Computed values

crystal; symmetry; theory; result
B2CoFeLa; I-4m2; r2SCAN meta-GGA; "G_VRH 76.33 GPa; Young's modulus E in the Hill approximation 193.7 GPa; elastic stiffness constant C11 312.0 GPa; elastic stiffness constant C12 72.59 GPa; elastic stiffness constant C13 77.72 GPa; elastic stiffness constant C33 201.5 GPa"
Nd2Ni2Sn; Immm; r2SCAN meta-GGA; "modulus of rigidity 26 GPa; modulus of elasticity in tension 72 GPa"